Crystal; Space group; Case; Method; Remark; Result
bixbyite Dy2O3; -; substitutional boron impurity at the dysprosium site, site 8a at 0 0 0; r2SCAN with HSE06 band edges; -; photoluminescence linewidth at 300 K for recombination of a conduction-band electron with the defect in charge state +1 0.63 eV
Dy3AgGeS7; P63; strontium atom occupying a silver lattice site (Sr_Ag); r2SCAN with HSE06 band edges; -; photoluminescence linewidth at 300 K for recombination of a valence-band hole with the defect in charge state -1 0.37 eV
MgSnAsP; I212121; O on As's site; r2SCAN+rVV10 with HSE06 band edges; -; photoluminescence linewidth at 300 K for recombination of a valence-band hole with the defect in charge state -1 0.35 eV
Li8N2Se; I41md; N vacancy; r2SCAN with HSE06 band edges; -; photoluminescence linewidth at 300 K for recombination of a conduction-band electron with the defect in charge state +2 0.52 eV
wurtzite aluminium arsenide; P63mc; oxygen atom occupying an arsenic lattice site (O_As); r2SCAN with HSE06 band edges; -; photoluminescence linewidth at 300 K for recombination of a valence-band hole with the defect in charge state 0 0.39 eV
ceria (ceric oxide); -; chromium interstitial (Cr_i); r2SCAN with HSE06 band edges; further charges may be stable; photoluminescence linewidth at 300 K for recombination of a conduction-band electron with the defect in charge state +4 0.48 eV
anosovite-type tritantalum pentanitride; -; ruthenium atom occupying a tantalum lattice site (Ru_Ta), Wyck. 8f, x/a = 0, y/b = 0.13, z/c = 0.56; r2SCAN with HSE06 band edges; -; photoluminescence linewidth at 300 K for recombination of a valence-band hole with the defect in charge state -1 0.43 eV
SiSe2; I-42d; N on Se's site; r2SCAN+rVV10 with HSE06 band edges; further charges may be stable; photoluminescence linewidth at 300 K for recombination of a conduction-band electron with the defect in charge state 0 0.35 eV
calcium ferrite-type strontium indium oxide; -; strontium-on-indium antisite (Sr_In), Wyckoff site 4c, atomic coordinates 0.07, 0.25, 0.39; r2SCAN with HSE06 band edges; -; photoluminescence linewidth at 300 K for recombination of a conduction-band electron with the defect in charge state 0 0.55 eV
olivine-type calcium thiosilicate; -; promethium atom occupying a calcium lattice site (Pm_Ca), Wyckoff site 4c, atomic coordinates 0.23, 0.25, 0.48; r2SCAN with HSE06 band edges; further charges may be stable; photoluminescence linewidth at 300 K for recombination of a valence-band hole with the defect in charge state 0 0.33 eV
calcium hafnium titanium oxide (CaHfTi2O7); P-1; hafnium-on-calcium antisite (Hf_Ca), site multiplicity 2, Wyckoff letter i, coordinates 0.25, 0.5, 0.5; r2SCAN with HSE06 band edges; further charges may be stable; photoluminescence linewidth at 300 K for recombination of a valence-band hole with the defect in charge state +1 0.65 eV
Ca3(BO3)2; R-3c; Ge on B's site; r2SCAN with HSE06 band edges; further charges may be stable; photoluminescence linewidth at 300 K for recombination of a conduction-band electron with the defect in charge state 0 0.79 eV
sodium erbium oxide (NaErO2); C2/c; chromium atom occupying an erbium lattice site (Cr_Er), 4e (0, 0.31, 0.25); r2SCAN with HSE06 band edges; -; photoluminescence linewidth at 300 K for recombination of a conduction-band electron with the defect in charge state +1 0.72 eV
FeSi2; Cmce; Al on Si's site, site 16g at 0.13 0.04 0.73; r2SCAN with HSE06 band edges; -; photoluminescence linewidth at 300 K for recombination of a conduction-band electron with the defect in charge state 0 0.27 eV
cristobalite-like germanium(IV) selenide; I-42d; nitrogen atom occupying a selenium lattice site (N_Se); r2SCAN+rVV10 with HSE06 band edges; further charges may be stable; photoluminescence linewidth at 300 K for recombination of a conduction-band electron with the defect in charge state 0 0.35 eV
rutile tin(IV) oxide; P42/mnm; palladium atom occupying a tin lattice site (Pd_Sn); DD-RSH-CAM; -; photoluminescence linewidth at 300 K for recombination of a conduction-band electron with the defect in charge state +1 0.65 eV
gallium aluminum nitride (GaAl3N4); Cm; iron atom occupying a gallium lattice site (Fe_Ga); r2SCAN with HSE06 band edges; -; photoluminescence linewidth at 300 K for recombination of a valence-band hole with the defect in charge state -1 0.55 eV
YAM (yttrium aluminium monoclinic); -; cobalt atom occupying an yttrium lattice site (Co_Y), 4e (0.28, 0.09, 0.81); r2SCAN with HSE06 band edges; -; photoluminescence linewidth at 300 K for recombination of a conduction-band electron with the defect in charge state 0 0.73 eV
K-phase YSiO2N; C2/c; carbon atom occupying an oxygen lattice site (C_O), Wyck. 8f, x/a = 0.16, y/b = 0.48, z/c = 0.7; r2SCAN with HSE06 band edges; By its imaginary polar vibration the perfect crystal would distort at 0 K, and these numbers are for the undistorted form; photoluminescence linewidth at 300 K for recombination of a valence-band hole with the defect in charge state -2 0.69 eV
Ba3InSe4Br; I4/mcm; selenium-on-bromine antisite (Se_Br); r2SCAN+rVV10 with HSE06 band edges; -; photoluminescence linewidth at 300 K for recombination of a conduction-band electron with the defect in charge state 0 0.42 eV
strontium thioaluminate (SrAl2S4); Fddd; europium atom occupying a strontium lattice site (Eu_Sr), on the 8a site, fractional coordinates 0.12, 0.12, 0.12; r2SCAN with HSE06 band edges; -; photoluminescence linewidth at 300 K for recombination of a conduction-band electron with the defect in charge state +1 0.31 eV
brownmillerite Sr2ScGaO5; -; magnesium atom occupying a scandium lattice site (Mg_Sc); r2SCAN with HSE06 band edges; further charges may be stable; photoluminescence linewidth at 300 K for recombination of a conduction-band electron with the defect in charge state 0 0.69 eV
BaCuSeF; P4/nmm; magnesium atom occupying a copper lattice site (Mg_Cu); r2SCAN with HSE06 band edges; -; photoluminescence linewidth at 300 K for recombination of a valence-band hole with the defect in charge state -1 0.46 eV
barylite-1O (BaBe2Si2O7); -; beryllium-site vacancy (V_Be); r2SCAN with HSE06 band edges; further charges may be stable; photoluminescence linewidth at 300 K for recombination of a conduction-band electron with the defect in charge state -1 0.72 eV
RbYS2; R-3m; Rb vacancy; r2SCAN+rVV10 with HSE06 band edges; -; photoluminescence linewidth at 300 K for recombination of a conduction-band electron with the defect in charge state 0 0.40 eV
strontium disulfide (SrS2); I4/mcm; chlorine atom occupying a sulfur lattice site (Cl_S); r2SCAN with HSE06 band edges; further charges may be stable; photoluminescence linewidth at 300 K for recombination of a conduction-band electron with the defect in charge state 0 0.43 eV
h-boron nitride; P63/mmc; sulfur atom occupying a nitrogen lattice site (S_N); r2SCAN+rVV10 with HSE06 band edges; -; photoluminescence linewidth at 300 K for recombination of a valence-band hole with the defect in charge state 0 0.58 eV
Rb4Th2(P2Se6)3; P-1; iodine atom occupying a selenium lattice site (I_Se), site multiplicity 2, Wyckoff letter i, coordinates 0.27, 0.03, 0.98; r2SCAN+rVV10 with HSE06 band edges; further charges may be stable; photoluminescence linewidth at 300 K for recombination of a valence-band hole with the defect in charge state -1 0.39 eV
cadmium zinc telluride (CdZnTe2); R3m; tellurium-on-zinc antisite (Te_Zn); r2SCAN+rVV10 with HSE06 band edges; -; photoluminescence linewidth at 300 K for recombination of a valence-band hole with the defect in charge state -1 0.43 eV
beta-magnesium molybdate; C2/m; terbium atom occupying a magnesium lattice site (Tb_Mg), site multiplicity 4, Wyckoff letter i, coordinates 0.2, 0, 0.36; r2SCAN with HSE06 band edges; further charges may be stable; photoluminescence linewidth at 300 K for recombination of a valence-band hole with the defect in charge state 0 0.75 eV
CdGa4Sb4Se; R3m; antimony-site vacancy (V_Sb), on the 3a site, fractional coordinates 0, 0, 0.95; r2SCAN+rVV10 with HSE06 band edges; further charges may be stable; photoluminescence linewidth at 300 K for recombination of a conduction-band electron with the defect in charge state 0 0.25 eV
magnesium zinc telluride (MgZnTe2); I-42d; magnesium-site vacancy (V_Mg); r2SCAN+rVV10 with HSE06 band edges; further charges may be stable; photoluminescence linewidth at 300 K for recombination of a conduction-band electron with the defect in charge state -1 0.34 eV